compound & space group & method & remark & result \\
\hline
CdHgZn$_{2}$S$_{4}$ & R3m, no. 160 & r2SCAN+D3(BJ) & - & unit-cell volume (hexagonal axes) 531.7 Å³; number of formula units Z 3 \\
Cs$_{6}$OCl$_{4}$ & R$\bar{3}$c, no. 167 & MACE-MPA-0 (machine-learned potential) & - & unit cell volume (hexagonal axes) 2692 Å³; number of formula units Z 6 \\
BaCuO2 & Cmmm & r²SCAN & - & volume of the unit cell (8 atoms) 120.5 Å³; volume per atom 15.07 Å³ \\
full-Heusler MnCo$_{2}$Ge & - & r²SCAN & - & cell volume V 183.9 Å³; number of atoms in the cell 16 \\
ZnCdO$_{2}$ & P4/mmm, no. 123 & rVV10 & - & unit-cell volume (4 atoms) 48.74 Å³ \\
TaW & Pmm2 & LDA & - & unit cell volume (8 atoms) 132.7 Å³; volume per atom 16.59 Å³ \\
In2GaAlAsP3 & Cm & GFN1-xTB (tight binding) & - & unit cell volume (16 atoms) 379.8 Å³ \\
HfNbS$_{2}$Te$_{2}$ & P3m1, no. 156 & rVV10 & - & cell volume 151.4 Å³; number of formula units Z 1 \\
LaRuGa$_{2}$ & Cmcm, no. 63 & r2SCAN+rVV10 & - & unit cell volume 314.6 Å³; number of atoms in the cell 16; volume per atom 19.66 Å³ \\
TiNb & Pmmn & r²SCAN & - & cell volume V (8 atoms) 140.5 Å³ \\
Cr3FeAl4 & P4/mmm & r²SCAN & not the ground state & conventional cell volume 108.3 Å³; number of formula units Z 1; volume per atom 13.54 Å³ \\
PbB$_{4}$O$_{7}$ & Pmn2$_{1}$, no. 31 & revPBE & - & cell volume 216.5 Å³; number of atoms in the cell 24; volume per atom 9.020 Å³ \\